Computed values

Task: estimate the r2SCAN with spin–orbit coupling result for CB electrons in C6H4Ag2N4 (space group P2_1/c).
Answer: S (300 K, doping 1e+18 cm⁻³) -596 μV/K, S (300 K, doping 1e+19 cm⁻³) -398 μV/K, S (300 K, doping 1e+20 cm⁻³) -203 μV/K and S (300 K, doping 1e+21 cm⁻³) -40 μV/K

Task: estimate the HSE06 with spin–orbit coupling result for CB electrons in Sr(ClO4)2·4H2O (space group P-1).
Answer: S (300 K, doping 1e+18 cm⁻³) -416 μV/K, S (300 K, doping 1e+19 cm⁻³) -224 μV/K and S (300 K, doping 1e+20 cm⁻³) -74 μV/K

Q: What does r2SCAN with spin–orbit coupling give for holes in Y2GeTaN5 (space group Cmc21) (remark: The undoped crystal's own electrons and holes change the coefficient by 10 μV/K or more up to 10¹⁸ per cm³ at 600 K and up to 10¹⁹ at 900 K, and the second set's often at heavier doping and lower temperature too. Those values, of which some even have their sign reversed, hang on the gap, and on giving electrons and holes the same relaxation time. r2SCAN usually makes a gap too narrow. HSE06 gives these bands a gap of 1.14 eV)?
A: The S (300 K, doping 1e+18 cm⁻³) is 477 μV/K, the S (300 K, doping 1e+19 cm⁻³) is 283 μV/K, the S (300 K, doping 1e+20 cm⁻³) is 120 μV/K and the S (300 K, doping 1e+21 cm⁻³) is 48 μV/K.

Task: estimate the HSE06 with spin–orbit coupling result for holes in Ge5Se4S (space group C2/m).
Answer: S (300 K, doping 1e+18 cm⁻³) 218 μV/K, S (300 K, doping 1e+19 cm⁻³) 89 μV/K and S (300 K, doping 1e+20 cm⁻³) 38 μV/K